First-principles data

compound  symmetry  theory  result
SnNbF6  C2/m  DFT-r2SCAN  electron density-of-states effective mass 2.6 m_e; effective conduction band density of states (300 K) 1e+20 per cm³; energy separation to the next conduction band of the same spin 0.01 eV; ΔE from CBM to opposite-spin CBM 0.45 eV; hole mass 7.8 m_e; density of states effective mass of holes 10 m_e
orthorhombic BaAl4O7  Pnma, orthorhombic  DFT-r2SCAN  electron density-of-states effective mass 0.42 m_e; effective conduction band density of states (300 K) 6.9e+18 per cm³; energy distance from the lowest conduction band to the next 1.07 eV; hole mass 9.1 m_e; density of states effective mass of holes 12 m_e; 300 K effective density of valence-band states N_V 1.1e+21 per cm³
rhombohedral Na4HgBi2  R-3m, rhombohedral  r2SCAN+rVV10  electron density-of-states effective mass 0.14 m_e; effective conduction band density of states (300 K) 1.4e+18 per cm³; energy distance from the lowest conduction band to the next 1.75 eV; hole mass 0.82 m_e; density of states effective mass of holes 1.9 m_e; 300 K effective density of valence-band states N_V 6.5e+19 per cm³
orthorhombic ZnCoPu2O8  Cmmm, orthorhombic  r2SCAN+U  electron density-of-states effective mass 7.4 m_e; effective conduction band density of states (300 K) 5e+20 per cm³; energy separation to the next conduction band of the same spin 0.03 eV; hole mass 4.1 m_e; density of states effective mass of holes 7.5 m_e; 300 K effective density of valence-band states N_V 5.1e+20 per cm³
MgPuI6  P-31m  r2SCAN+rVV10  electron density-of-states effective mass 16 m_e; effective conduction band density of states (300 K) 1.6e+21 per cm³; energy separation to the next conduction band of the same spin 0.22 eV; hole mass 1.4 m_e; density of states effective mass of holes 2.2 m_e; 300 K effective density of valence-band states N_V 8.2e+19 per cm³
rhombohedral FrCmPo2  R-3m, rhombohedral  r2SCAN+rVV10  electron density-of-states effective mass 0.95 m_e; effective conduction band density of states (300 K) 2.3e+19 per cm³; energy separation to the next conduction band of the same spin 0.21 eV; hole mass 0.59 m_e; density of states effective mass of holes 0.96 m_e; 300 K effective density of valence-band states N_V 2.4e+19 per cm³
triclinic C18H16Cl2  P-1, triclinic  r2SCAN+rVV10  electron density-of-states effective mass 4.8 m_e; effective conduction band density of states (300 K) 2.6e+20 per cm³; energy distance from the lowest conduction band to the next 0.84 eV; hole mass 9.8 m_e; density of states effective mass of holes 9.0 m_e; 300 K effective density of valence-band states N_V 6.8e+20 per cm³
monoclinic CaNi2(PO4)2  C2/c, monoclinic  r2SCAN+U  electron density-of-states effective mass 22 m_e; effective conduction band density of states (300 K) 2.5e+21 per cm³; energy separation to the next conduction band of the same spin 0.00 eV; hole mass 9.0 m_e; density of states effective mass of holes 6.2 m_e; 300 K effective density of valence-band states N_V 3.9e+20 per cm³
rhombohedral Ba3Ga2(HPO3)6  R-3, rhombohedral  DFT-r2SCAN  electron density-of-states effective mass 0.80 m_e; effective conduction band density of states (300 K) 1.8e+19 per cm³; energy distance from the lowest conduction band to the next 0.59 eV; hole mass 4.8 m_e; density of states effective mass of holes 3.8 m_e; 300 K effective density of valence-band states N_V 1.9e+20 per cm³
Ag2PS3  P21/c  DFT-r2SCAN  electron density-of-states effective mass 1.9 m_e; effective conduction band density of states (300 K) 6.6e+19 per cm³; energy distance from the lowest conduction band to the next 0.00 eV; hole mass 5.0 m_e; density of states effective mass of holes 7.2 m_e; 300 K effective density of valence-band states N_V 4.9e+20 per cm³
Gd6OsO12  R-3  DFT-r2SCAN  electron density-of-states effective mass 5.8 m_e; effective conduction band density of states (300 K) 3.5e+20 per cm³; energy separation to the next conduction band of the same spin 3.43 eV; ΔE from CBM to opposite-spin CBM 0.59 eV; hole mass 4.6 m_e; density of states effective mass of holes 3.8 m_e
triclinic C14H10N2O4PtS4  P-1, triclinic  r2SCAN+rVV10  electron density-of-states effective mass 2.3 m_e; effective conduction band density of states (300 K) 9e+19 per cm³; energy distance from the lowest conduction band to the next 0.69 eV; hole mass 6.8 m_e; density of states effective mass of holes 8.4 m_e; 300 K effective density of valence-band states N_V 6.1e+20 per cm³
orthorhombic SrGa2Se2S2  Cccm, orthorhombic  r2SCAN+rVV10  electron density-of-states effective mass 0.44 m_e; effective conduction band density of states (300 K) 7.3e+18 per cm³; energy distance from the lowest conduction band to the next 0.96 eV; hole mass 0.84 m_e; density of states effective mass of holes 1.7 m_e; 300 K effective density of valence-band states N_V 5.8e+19 per cm³
CsPr(SeO4)2  P-3  DFT-r2SCAN  electron density-of-states effective mass 0.61 m_e; effective conduction band density of states (300 K) 1.2e+19 per cm³; energy distance from the lowest conduction band to the next 1.09 eV; hole mass 6.2 m_e; density of states effective mass of holes 9.9 m_e; 300 K effective density of valence-band states N_V 7.8e+20 per cm³
double perovskite strontium iron niobate  I4/m, tetragonal  r2SCAN+U  electron density-of-states effective mass 6.5 m_e; effective conduction band density of states (300 K) 4.2e+20 per cm³; energy separation to the next conduction band of the same spin 0.01 eV; hole mass 2.6 m_e; density of states effective mass of holes 7.0 m_e; 300 K effective density of valence-band states N_V 4.6e+20 per cm³
hexagonal CsPrS2  P63/mmc, hexagonal  r2SCAN+rVV10  electron density-of-states effective mass 1.3 m_e; effective conduction band density of states (300 K) 3.5e+19 per cm³; energy distance from the lowest conduction band to the next 0.24 eV; hole mass 1.6 m_e; density of states effective mass of holes 4.4 m_e; 300 K effective density of valence-band states N_V 2.3e+20 per cm³
K2ScPuTe4  P2/m  r2SCAN+rVV10  electron density-of-states effective mass 8.6 m_e; effective conduction band density of states (300 K) 6.3e+20 per cm³; energy separation to the next conduction band of the same spin 0.00 eV; hole mass 0.78 m_e; density of states effective mass of holes 0.96 m_e; 300 K effective density of valence-band states N_V 2.4e+19 per cm³
tetragonal NaTl2NbSe4  I-4, tetragonal  r2SCAN+rVV10  electron density-of-states effective mass 7.9 m_e; effective conduction band density of states (300 K) 5.6e+20 per cm³; energy distance from the lowest conduction band to the next 0.20 eV; hole mass 2.9 m_e; density of states effective mass of holes 4.2 m_e; 300 K effective density of valence-band states N_V 2.2e+20 per cm³